[DFT (r2SCAN)] Pd₅Sr₂Sb₂ (P4/mmm, No. 123): ρλ along the worst axis = 17.0 ×10⁻¹⁶ Ω m²
[DFT (r2SCAN)] SnAu₃Ba₂ (Imm2, No. 44): ρλ along the worst axis = 42.7 ×10⁻¹⁶ Ω m²
[DFT (r2SCAN)] Rh₅MnSc₄ (P4/mmm, No. 123): ρλ along the worst axis = 22.5 ×10⁻¹⁶ Ω m², charge-current spin polarization P_j = -2 %
[DFT (r2SCAN)] SnRuSc (I4/mmm, No. 139): ρλ along the worst axis = 105 ×10⁻¹⁶ Ω m²